DFT results

Crystal; Space group; System; Method; Remark; Highest optical phonon frequency at Γ [cm⁻¹]; expt.
anti-CdI2-type dititanium oxide; -; -; LDA; without LO-TO splitting; 525; -
YAg2ScS4; #10; -; r²SCAN; "has imaginary modes; without LO-TO splitting"; 300; -
lithium titanyl phosphate (LiTiO(PO4)); #62; -; r²SCAN; without LO-TO splitting; 1142; -
laitakarite (Bi4Se2S); -; at 3 GPa; HSE06+D3(BJ); without LO-TO splitting; 235; -
RbCrS2; #160; -1% biaxial strain in the (10-10) plane; GGA-PBEsol; without LO-TO splitting; 318; -
SnGe6Si; I-4; -; GFN1-xTB (tight binding); without LO-TO splitting; 307; -
NbPt2; #71; +3% uniaxial strain along [010]; GGA-PBEsol; without LO-TO splitting; 189; -
VRuFe2; #123; -; GGA-PBEsol; without LO-TO splitting; 294; -
ZrV3O6; R-3; -; MACE-MPA-0 (machine-learned potential); without LO-TO splitting; 647; -
rutile zinc fluoride; -; -; PBE0; without LO-TO splitting; 513; highest zone-centre phonon 522 cm⁻¹ (rutile, single crystal, B2g mode)
HfAgGa2; #123; -; GGA-PBEsol; without LO-TO splitting; 201; -
SrSb2SnO6; #146; +1.5% uniaxial strain along [0001]; r²SCAN; "doubtful; without LO-TO splitting"; 707; -
PdIn2; #140; +0.8% biaxial strain in the (100) plane; r²SCAN; without LO-TO splitting; 191; -
HfTi2V6Mn3; Immm; -1.2% biaxial strain in the (001) plane; PET-OMat-S (machine-learned potential); without LO-TO splitting; 307; -
beta-strontium hafnium sulfide; -; -; r²SCAN; without LO-TO splitting; 421; -
Mg3HgSe4; Pmn21; -; r2SCAN+rVV10; without LO-TO splitting; 308; -
LaIrAs; #109; +1% biaxial strain in the (100) plane; r²SCAN; without LO-TO splitting; 235; -
MgB2GeN4; #121; at 4 GPa; GGA-PBEsol; without LO-TO splitting; 938; -
weberite-type Dy3TaO7; #20; -; r2SCAN0; without LO-TO splitting; 923; -
Bi3RuAl2O9; #164; -; GGA-PBEsol; without LO-TO splitting; 769; -
WPd2; #71; -; GGA-PBEsol; without LO-TO splitting; 227; -
Rb2RuO2Cl4; #139; on the lattice of Cs2RuO2Cl4; r2SCAN+D3(BJ); without LO-TO splitting; 909; -
CsMgAgSe2; Cmme; -; SevenNet-0 (machine-learned potential); without LO-TO splitting; 271; -
Sr2CaMoO6; #59; -; r²SCAN; "has imaginary modes; without LO-TO splitting"; 844; -